{"compound": "B2 TiCu", "method": "DFT-PBE", "unit-cell volume (2 atoms) [Å³]": 29.43}
{"compound": "VMo₂P", "space_group": "I4̄2m, no. 121", "method": "DFT-r2SCAN", "unit cell volume (Z = 8) [Å³]": 444.8, "volume per atom [Å³]": 13.90}
{"compound": "PbSb₂O₆", "space_group": "P3̄1m, no. 162", "method": "DFT-PBE", "unit cell volume (Z = 1) [Å³]": 136.4}
{"compound": "Rb2CrCl4", "space_group": "I4/mmm", "method": "r2SCAN+U", "unit cell volume [Å³]": 407.3, "number of formula units Z": 2}
{"compound": "Mo", "method": "EAM (force field)", "unit-cell volume [Å³]": 31.26, "number of atoms in the cell": 2}
{"compound": "Rb4HfSe4", "space_group": "I-42m", "method": "MACE-MPA-0 (machine-learned potential)", "cell volume V [Å³]": 909.1, "number of atoms in the cell": 18}
{"compound": "Na6Te5", "space_group": "Imm2", "method": "DFT-r2SCAN", "unit cell volume (Z = 2) [Å³]": 704.2}
{"compound": "Ba₄Mn₃ScO₁₂", "space_group": "R3̄m, no. 166", "method": "DFT-r2SCAN", "unit cell volume (hexagonal axes, 60 atoms) [Å³]": 790.8}
{"compound": "HgZnS2", "space_group": "R3m", "method": "DFT (LDA)", "conventional cell volume (hexagonal axes) [Å³]": 258.9, "number of formula units Z": 3}
{"compound": "Y₇Ni₄SbF₃₂", "space_group": "Cm, no. 8", "method": "r2SCAN+U", "unit cell volume [Å³]": 1147, "number of formula units Z": 2, "volume per atom [Å³]": 13.03}
{"compound": "Sc₅Pd₄Au", "space_group": "P4/mmm, no. 123", "method": "PET-OMat-S (machine-learned potential)", "cell volume [Å³]": 185.6, "number of formula units Z": 1}
{"compound": "WMo₂", "space_group": "Fmmm, no. 69", "method": "MACE-MPA-0 (machine-learned potential)", "cell volume V [Å³]": 189.6, "number of atoms in the cell": 12}
{"compound": "Sc₂Ni₁₅Ir₂", "space_group": "R3̄m, no. 166", "method": "DFT-r2SCAN", "conventional cell volume (hexagonal axes) [Å³]": 695.4, "number of formula units Z": 3, "volume per atom [Å³]": 12.20}
{"compound": "YRhZn", "space_group": "P-62m", "method": "DFT-PBEsol", "unit cell volume [Å³]": 164.5, "number of atoms in the cell": 9}
{"compound": "GdCr₂B₆", "space_group": "Immm, no. 71", "method": "DFT-PBE", "volume of the unit cell (18 atoms) [Å³]": 166.0, "volume per atom [Å³]": 9.220}
{"compound": "MgCN₂", "space_group": "R3̄m, no. 166", "method": "DFT-HSE06", "cell volume V (hexagonal axes) [Å³]": 84.12, "number of atoms in the cell": 12}
{"compound": "tetragonal PtS", "method": "rev-vdW-DF2", "unit cell volume [Å³]": 75.37, "number of atoms in the cell": 4}
{"compound": "La₃Bi₃Te₂", "space_group": "I4/mmm, no. 139", "method": "DFT-r2SCAN", "volume of the conventional unit cell [Å³]": 554.1, "number of atoms in the cell": 16}
{"compound": "Fe2CoPd", "space_group": "P4/mmm", "method": "EAM (force field)", "unit cell volume [Å³]": 49.49, "number of atoms in the cell": 4}
{"compound": "Sc₂(SO₄)₃", "space_group": "R3̄c, no. 167", "method": "DFT-r2SCAN", "volume of the unit cell (hexagonal axes, Z = 6) [Å³]": 1514}
{"compound": "Ba2Sr2SSe3", "space_group": "Pmmm", "method": "DFT-r2SCAN", "cell volume V [Å³]": 264.7, "number of formula units Z": 1}
{"compound": "Y₁₂Ni₆Au", "space_group": "Im3̄, no. 204", "method": "DFT-r2SCAN", "cell volume V (38 atoms) [Å³]": 897.6}
{"compound": "GeSnSSe", "space_group": "Cm, no. 8", "method": "vdW-DF3-opt1", "conventional cell volume (16 atoms) [Å³]": 375.0, "volume per atom [Å³]": 23.43}
{"compound": "B₃InN₂As₂", "space_group": "P3m1, no. 156", "method": "GFN1-xTB (tight binding)", "unit cell volume (Z = 1) [Å³]": 97.09, "volume per atom [Å³]": 12.14}
{"compound": "IrB", "space_group": "Cmcm, no. 63", "method": "vdW-DF-cx", "cell volume V (Z = 4) [Å³]": 82.85}
{"compound": "Ba₂AuO₂Br", "space_group": "R3̄m, no. 166", "method": "DFT-r2SCAN", "unit cell volume (hexagonal axes) [Å³]": 487.9, "number of formula units Z": 3}
{"compound": "NiRuS₄", "space_group": "P2₁/c, no. 14", "method": "DFT-r2SCAN", "unit cell volume (Z = 2) [Å³]": 181.4}
{"compound": "TiSnSi₈C₁₀", "space_group": "R3m, no. 160", "method": "PET-MAD-S 1.6 (machine-learned potential)", "unit cell volume (hexagonal axes, 60 atoms) [Å³]": 671.0}
{"compound": "KGaSnSe₄", "space_group": "I222, no. 23", "method": "SCAN", "unit-cell volume (Z = 2) [Å³]": 439.0}
{"compound": "SnC₃Si₈", "space_group": "C222, no. 21", "method": "PET-OMat-S (machine-learned potential)", "unit cell volume (Z = 2) [Å³]": 378.9}
{"compound": "PoSe₂", "space_group": "C2/m, no. 12", "method": "DFT (LDA)", "remark": "doubtful: it relaxed to a cell whose proportions differ from the given one's by over 8%", "volume of the unit cell [Å³]": 161.8, "number of formula units Z": 2}
{"compound": "Y₂SiSe", "space_group": "P4/mmm, no. 123", "method": "MS-B86bl", "unit-cell volume (4 atoms) [Å³]": 98.74}